Q: What does r2SCAN+rVV10 give for monoclinic K2TeCl6?
A: The rms displacement at 298 K (K, a) is 0.231 Å, the rms displacement at 298 K (K, b) is 0.219 Å, the rms displacement at 298 K (K, c) is 0.210 Å, the rms displacement at 298 K (Te, b) is 0.164 Å and the rms displacement at 298 K (Te, c) is 0.153 Å.

Q: What does r2SCAN+U give for CaZnCo2F8 (Cmmm)?
A: The rms displacement at 298 K (Ca, a) is 0.126 Å, the rms displacement at 298 K (Ca, b) is 0.093 Å, the rms displacement at 298 K (Ca, c) is 0.080 Å, the rms displacement at 298 K (Zn, a) is 0.094 Å, the rms displacement at 298 K (Zn, b) is 0.098 Å and the rms displacement at 298 K (Zn, c) is 0.078 Å.

Task: estimate the r2SCAN result for YAcO2Se (P4mm).
Answer: rms displacement at 298 K (Y, c) 0.088 Å, rms displacement at 298 K (Y, perpendicular to c) 0.072 Å, rms displacement at 298 K (Ac, c) 0.092 Å, rms displacement at 298 K (Ac, perpendicular to c) 0.074 Å, rms displacement at 298 K (O, c) 0.105 Å and rms displacement at 298 K (O, perpendicular to c) 0.082 Å

Q: What does r2SCAN+rVV10 give for Na3Ca3AlSb4 (P63mc)?
A: The rms displacement at 298 K (Na, c) is 0.211 Å, the rms displacement at 298 K (Na, perpendicular to c) is 0.160 Å, the rms displacement at 298 K (Ca, c) is 0.114 Å, the rms displacement at 298 K (Ca, perpendicular to c) is 0.128 Å, the rms displacement at 298 K (Al, c) is 0.118 Å and the rms displacement at 298 K (Al, perpendicular to c) is 0.103 Å.